At the r²SCAN level, ZrO2 with an Al3Pt metal gate (remark: a learned potential made the glass) shows a work function of the parted electrode of 4.193 eV and a unrelaxed work of separation of 2.139 J/m².

According to r²SCAN, VCr3Al2 (space group P4mm) has a states at the Fermi level of 0.46 per eV per atom.

According to r²SCAN, tetragonal AlZr4Si (space group I422) has a quadrupole coupling size (Al) of 10.0 MHz, a highest NQR line (Al) of 3.00 MHz, a field gradient Vzz (Si) of 2.45 ×10²¹ V/m² and a field gradient's asymmetry (Si) of 0.00.

According to r2SCAN+rVV10 and r2SCAN, ThRhSb (space group F-43m) has an electron Frohlich coupling of 0.275, an electron polaron binding of 5.1 meV, an electron polaron mass of 0.38 m_e, a hole Frohlich coupling of 0.268, a hole polaron binding of 5.0 meV and a hole polaron mass of 0.37 m_e.

According to r2SCAN+rVV10, orthorhombic CuCaNa2Br5 (space group Cmc21) has a mean electron effective mass of 0.32 m_e.

According to r2SCAN with HSE06 band edges, a vanadium interstitial in monoclinic V2O11Se2 (space group C2/c) has a transition level above valence band (+3/+1) of 1.69 eV, a transition level below conduction band (+3/+1) of 2.05 eV, a transition level above valence band (+1/0) of 2.65 eV, a transition level below conduction band (+1/0) of 1.08 eV and a transition level above valence band (0/-1) of 3.33 eV.

At the GGA-PBEsol level, cubic ScSr2PO6 (space group Fm-3m) shows a volume of 11.0 Å³/atom.

At the r2SCAN+U level, orthorhombic ZrMnTlF7 (space group Cmcm) shows an energy above hull of 0.0 meV/atom, a density of 5.29 g/cm³ and a formation energy with spin-orbit coupling of -3.329 eV/atom.